At the DFT (r2SCAN) level, PdMg2La (space group Cmcm) shows a Fermi velocity of 4.06 10⁵ m/s.